First-principles data

La3Ge (lanthanum germanide) (space group Pm-3m, cubic)
functional: r2SCAN
volume of the unit cell (4 atoms): 116.8 Å³

Pt3Zn2Sb (platinum zinc antimonide) (space group P-3m1, trigonal)
functional: SevenNet-l3i5 (machine-learned potential)
conventional cell volume: 99.68 Å³
number of formula units Z: 1

ScInN2 (scandium indium nitride) (space group P4/mmm, tetragonal)
functional: PBE
unit-cell volume: 48.98 Å³
number of formula units Z: 1
volume per atom: 12.24 Å³

Li2BaP2 (lithium barium phosphide) (space group I4/mmm, tetragonal)
functional: vdW-DF-C09
volume of the conventional unit cell (Z = 2): 196.2 Å³

PtGe4STe4 (space group Cm, monoclinic)
functional: rVV10
unit cell volume (20 atoms): 535.9 Å³

La-Pd-Sn compound LaPdSn (space group P-62m, hexagonal)
functional: r2SCAN+SOC
unit cell volume (Z = 3): 216.2 Å³

MgZn2F6 (magnesium zinc fluoride) (space group P-31m, trigonal)
functional: LDA
cell volume V: 94.88 Å³
number of formula units Z: 1

Mg-Tl-In compound Mg10TlIn (space group C2, monoclinic)
functional: r2SCAN
unit cell volume: 539.4 Å³
number of formula units Z: 2
volume per atom: 22.47 Å³

Ag2MnSnS4 (space group I-42m)
functional: PBEsol
volume of the unit cell: 361.4 Å³
number of atoms in the cell: 16

C12H8O4N2 (space group P-1, triclinic)
functional: r2SCAN+rVV10
volume of the unit cell (Z = 1): 235.6 Å³
volume per atom: 9.060 Å³

MgCu2-type CaAl2
functional: PBE0
unit cell volume: 513.1 Å³
number of atoms in the cell: 24
volume per atom: 21.38 Å³

Ga-Al compound GaAl2 (space group C2/m, monoclinic)
functional: SevenNet-l3i5 (machine-learned potential)
conventional cell volume: 206.5 Å³
number of formula units Z: 4

Pd8TlTe2 (palladium thallium telluride) (space group C2/m, monoclinic)
functional: r2SCAN
unit cell volume: 381.3 Å³
number of formula units Z: 2

In3As2Sb (space group Imm2)
functional: optB88-vdW
cell volume: 379.7 Å³
number of formula units Z: 2
volume per atom: 31.64 Å³

BiAlO3 (bismuth aluminum oxide) (space group Pcca, orthorhombic)
functional: r2SCAN
cell volume V (20 atoms): 267.0 Å³
volume per atom: 13.35 Å³

Ti4AsN2S (space group P-6m2, hexagonal)
functional: r2SCAN
unit-cell volume (8 atoms): 99.76 Å³

MgCd2Zn2O5 (space group Imm2)
functional: WC
unit cell volume: 271.2 Å³
number of formula units Z: 2

Pd-Zn compound PdZn5 (space group P-62m, hexagonal)
functional: HSE03
conventional cell volume: 86.85 Å³
number of formula units Z: 1
volume per atom: 14.47 Å³

CsLiSnSe2 (cesium lithium tin selenide) (space group Pnma, orthorhombic)
functional: r2SCAN+rVV10
cell volume (20 atoms): 626.8 Å³
volume per atom: 31.34 Å³

Co5NiAl2 (space group I4/mmm)
functional: MEAM (force field)
volume of the conventional unit cell (16 atoms): 188.7 Å³
volume per atom: 11.80 Å³

CuMg2AlSe4 (copper magnesium aluminum selenide) (space group I-42m, tetragonal)
functional: r2SCAN
unit cell volume: 381.0 Å³
number of formula units Z: 2

Li4MnNbW2O12 (space group P1, triclinic)
functional: r2SCAN
cell volume: 203.6 Å³
number of atoms in the cell: 20

Fe-In compound Fe2In (space group Cmmm, orthorhombic)
functional: PBEsol
remark: not the ground state
unit cell volume (6 atoms): 84.16 Å³

Sr2Ga3Ge (strontium gallium germanide) (space group Pmm2, orthorhombic)
functional: AM05
unit-cell volume (Z = 1): 148.2 Å³
volume per atom: 24.69 Å³

CuAu-ordered CuAlSe2 (space group P-4m2)
functional: LDA
cell volume (Z = 1): 79.90 Å³
volume per atom: 19.97 Å³

Hf-Ru-Rh-In compound HfRuRhIn (space group F-43m, cubic)
functional: r2SCAN
cell volume: 264.2 Å³
number of formula units Z: 4
volume per atom: 16.51 Å³

Ti4NiH5 (titanium nickel hydride) (space group I-4m2, tetragonal)
functional: r2SCAN
unit cell volume (20 atoms): 178.8 Å³
volume per atom: 8.940 Å³

β-HGaO2
functional: PET-OMat-S (machine-learned potential)
unit cell volume (8 atoms): 66.21 Å³
volume per atom: 8.276 Å³

Ti5CrSb2 (titanium chromium antimonide) (space group P-4m2, tetragonal)
functional: r2SCAN
unit cell volume (Z = 1): 138.6 Å³

BiTeS2O (space group P4/nmm, tetragonal)
functional: r2SCAN+rVV10
cell volume (Z = 2): 205.9 Å³
volume per atom: 20.59 Å³

ordered Sn0.5Ge0.125Si0.375 (space group Pm, monoclinic)
functional: PET-OMAD-S (machine-learned potential)
unit cell volume: 217.2 Å³
number of atoms in the cell: 8

W3ZrS7Te (space group P3m1)
functional: GFN1-xTB (tight binding)
remark: doubtful: it relaxed to a cell whose proportions differ from the given one's by over 8%
unit cell volume: 219.3 Å³
number of atoms in the cell: 12